{"formula": "Al2GaSbAs2", "sg": "I-4m2, tetragonal", "xc": "DFT (PBEsol)", "lowest optical phonon frequency at Γ (imaginary shown as negative) [1/cm]": 63.78}
{"formula": "NiCoW2", "sg": "Pmmm, orthorhombic", "xc": "SevenNet-0 (machine-learned potential)", "lowest optical phonon frequency at Γ (imaginary shown as negative) [1/cm]": 16.67}
{"formula": "GeSSe", "sg": "P3m1, trigonal", "xc": "PBE+D3(BJ)", "lowest optical phonon frequency at Γ (imaginary shown as negative) [1/cm]": 139.8}
{"formula": "MoP", "sg": "P-6m2", "case": "-3% biaxial strain in the (10-10) plane, other dimensions held", "xc": "PET-OMAD-S (machine-learned potential)", "lowest optical phonon frequency at Γ (imaginary shown as negative) [1/cm]": 444.8}
{"formula": "rutile-type PdF2", "sg": "P42/mnm", "xc": "DFT (PBEsol)", "lowest optical phonon frequency at Γ (imaginary shown as negative) [1/cm]": -26.48}
{"formula": "TiVB2", "sg": "P4/mmm", "case": "on the lattice of TiVC2", "xc": "MACE-MPA-0 (machine-learned potential)", "lowest optical phonon frequency at Γ (imaginary shown as negative) [1/cm]": 201.7}
{"formula": "cubic SrF2", "sg": "Fm-3m, cubic", "case": "-1.5% biaxial strain in the (110) plane", "xc": "DFT (PBEsol)", "lowest optical phonon frequency at Γ (imaginary shown as negative) [1/cm]": 216.8, "average κ_L at 300 K [W/m·K]": 10.23, "Tr(κ_L)/3 at 300 K with zero isotopic mass variance [W/m·K]": 10.25, "measured": "unstrained SrF2 (cubic, Fm-3m): thermal conductivity 8.3 W/(m K) (single crystal, 300 K)"}
{"formula": "ZnCdTe2", "sg": "P3m1, trigonal", "xc": "DFT (PBE)", "lowest optical phonon frequency at Γ (imaginary shown as negative) [1/cm]": 31.54}